First-principles data

HSE12s run on La3NiO in Pm-3m, cubic finished: lowest q = 0 optical phonon frequency ν_opt (minus sign if imaginary) = -57.26 cm^-1
GGA-PBEsol run on Hf3ScP4 in P3m1 finished: lowest q = 0 optical phonon frequency ν_opt (minus sign if imaginary) = 84.66 cm^-1
EAM (force field) run on AuPdTi6 in Pm-3, cubic finished: lowest q = 0 optical phonon frequency ν_opt (minus sign if imaginary) = 66.49 cm^-1
GGA-PBEsol run on Sc3MgO in Pm-3m, cubic, under +1.5% shear between [110] and [001] finished: lowest q = 0 optical phonon frequency ν_opt (minus sign if imaginary) = 199.1 cm^-1
PET-OMat-S (machine-learned potential) run on V3Ba2O9 in P2_1, monoclinic, +2.25% [001] uniaxial strain finished: lowest q = 0 optical phonon frequency ν_opt (minus sign if imaginary) = 52.07 cm^-1
DFT-LDA run on CuNi3 in P4/mmm, tetragonal finished: lowest q = 0 optical phonon frequency ν_opt (minus sign if imaginary) = 154.9 cm^-1
LDA+SOC run on TlLi2PO4 in I-42m, tetragonal finished: lowest q = 0 optical phonon frequency ν_opt (minus sign if imaginary) = 64.33 cm^-1
MACE-MPA-0 (machine-learned potential) run on BaAgGa3 in I4mm, +0.8% biaxial strain in the (001) plane finished: lowest q = 0 optical phonon frequency ν_opt (minus sign if imaginary) = 58.43 cm^-1
r²SCAN run on Mo2Pb3Sb in Fmm2 finished: lowest q = 0 optical phonon frequency ν_opt (minus sign if imaginary) = 47.01 cm^-1
GGA-PBEsol run on CoSc2 in I4/mcm, tetragonal finished: lowest q = 0 optical phonon frequency ν_opt (minus sign if imaginary) = 98.22 cm^-1
GGA-PBEsol run on VMoSi2 in P2/m, monoclinic finished: lowest q = 0 optical phonon frequency ν_opt (minus sign if imaginary) = -122.1 cm^-1
GGA-PBEsol run on CsSrH2F in P4/mmm, on the lattice of CsCaH2F finished: lowest q = 0 optical phonon frequency ν_opt (minus sign if imaginary) = -72.63 cm^-1, mean high-frequency relative permittivity = 3.351, directionally averaged long-wavelength refractive index = 1.831, refractive index difference ne − no = 0.004
GFN1-xTB (tight binding) run on WSSe in P-6m2, hexagonal (remark: doubtful: it relaxed to a cell whose proportions differ from the given one's by over 8%) finished: lowest q = 0 optical phonon frequency ν_opt (minus sign if imaginary) = 23.46 cm^-1
r2SCAN+rVV10 run on CdPbTe2 in P3m1, trigonal finished: lowest q = 0 optical phonon frequency ν_opt (minus sign if imaginary) = 11.46 cm^-1
GGA-PBEsol run on Pt2RhSc in P4/mmm, tetragonal finished: lowest q = 0 optical phonon frequency ν_opt (minus sign if imaginary) = 122.3 cm^-1
HSE run on Hf2C in P-3m1, trigonal, fixed Ta2C cell finished: lowest q = 0 optical phonon frequency ν_opt (minus sign if imaginary) = 162.7 cm^-1
SevenNet-l3i5+D3(BJ) (machine-learned potential) run on SbBr3 in P-1, triclinic, pressurized to 3 GPa finished: lowest q = 0 optical phonon frequency ν_opt (minus sign if imaginary) = 23.19 cm^-1
GGA-PBEsol run on ferruccite (NaBF4), pressurized to 1.5 GPa finished: lowest q = 0 optical phonon frequency ν_opt (minus sign if imaginary) = 37.62 cm^-1
GGA-PBEsol run on CdLiPS4 in I-4, tetragonal finished: lowest q = 0 optical phonon frequency ν_opt (minus sign if imaginary) = 56.27 cm^-1, mean high-frequency relative permittivity = 4.827, directionally averaged long-wavelength refractive index = 2.197, refractive index difference ne − no = 0.015
GGA-PBEsol run on CoRu2W in P4/mmm, tetragonal finished: lowest q = 0 optical phonon frequency ν_opt (minus sign if imaginary) = 122.1 cm^-1, 300 K lattice-scattering resistivity in the basal plane = 11.39 uOhm cm, c-axis electron-phonon resistivity at 300 K = 13.39 uOhm cm, electron-phonon coupling strength λ = 0.383, mean free path le of conduction electrons at 300 K = 7.483 nm
PET-OMat-S (machine-learned potential) run on GaIn2Cd3P3Se3 in Cm, monoclinic, under biaxial strain of +1.6% in the (010) plane finished: lowest q = 0 optical phonon frequency ν_opt (minus sign if imaginary) = 46.02 cm^-1
r²SCAN run on Ti3AlC in Pm-3m, +1.5% uniaxial strain along [110] finished: lowest q = 0 optical phonon frequency ν_opt (minus sign if imaginary) = 216.3 cm^-1
GGA-PBEsol run on Pd2PtZr in Cmcm, orthorhombic finished: lowest q = 0 optical phonon frequency ν_opt (minus sign if imaginary) = 100.1 cm^-1, electron-phonon coupling strength λ = 0.146, mean free path le of conduction electrons at 300 K = 27.79 nm
PET-OMAD-S (machine-learned potential) run on In3BN2P2 in P-4m2, tetragonal, (001) plane strained biaxially by +1.5%, remaining dimensions unchanged finished: lowest q = 0 optical phonon frequency ν_opt (minus sign if imaginary) = 74.33 cm^-1